Calculated properties

Ti6MnSb in Pm-3; r2SCAN; net magnetic moment: 2.68 μB/formula unit
HgZnSi2As4 in I-4; r2SCAN; total spin moment: 0.00 μB/formula unit
CuLi5S3 in P3m1, #156; r2SCAN; net magnetic moment: 0.00 μB/formula unit
MnSiAl in P42/mmc, #131; v2-sregTM (remark: another spin order may be lower); total spin moment: 1.12 μB/formula unit
copper trifluoride in C2/m, #12; PBEsol+D3(BJ); total magnetic moment: 0.00 μB/formula unit
Zn4Mg3Ge4TeO18 in P3, #143; PBEsol; magnetic moment: 0.00 μB/formula unit
Ag4TeO5 in C2/c, #15; r2SCAN; total spin moment: 0.00 μB per formula unit
Ni12Pt3Zn in P4/mmm; r2SCAN; net moment: 9.55 μB/formula unit